Simulation summary

A-type PtSi2 contact on silicon doped to 2.5 × 10²⁰ cm⁻³
functional: PBEsol
work of separation: 2.35 J/m²
Fermi level's depth in the slab's own bands: 0.00 eV

TaC/HfO2(2.5 nm)/SiO2(0.5 nm) MOS structure whose oxygen and contact planes respectively contain 3 N and 4 Ru
functional: PBE
work of separation: 4.57 J/m²

Re Σ7(21-30) with B
functional: VASP (PBEsol)
work of separation: 5.97 J/m²
embrittling potency: -1.10 eV per solute
segregation energy of the least bound solute: -1.68 eV
boundary expansion: 0.303 Å

Ca–BeTe–Ge(110) junction with 2 atomic planes of BeTe
functional: PBEsol
work of separation: 1.29 J/m²

NbN on 1.4 nm HfO2 and 0.87 nm SiO2, oxygen plane with 3 N, contact plane with 4 Hf, second plane with 1 B
functional: PBEsol
work of separation: 7.99 J/m²

MoC–HfO2–SiO2 heterostructure with 1.8 nm of HfO2, 0.4 nm of SiO2 and an oxygen plane hosting 3 N
functional: PBE
work of separation: 6.05 J/m²

Ca on 3-plane ZnS on Ge(110)
functional: PBEsol
work of separation: 1.15 J/m²

Mo Σ3(111) GB + B
functional: our DFT code (PBE)
work of separation: 4.50 J/m²
embrittling potency: -0.971 eV per solute
segregation energy of the least bound solute: -2.45 eV
boundary expansion: 0.437 Å